{"formula": "Au grown on +2%-strained Pd(100) at 350 K and a deposition rate of 0.1 ML/s", "xc": "PBE barriers and bonds in kinetic Monte Carlo", "log₁₀ of the island number density in cm⁻²": 12.68, "exposed seed fraction at a nominal coverage of 1 ML [%]": 2.62}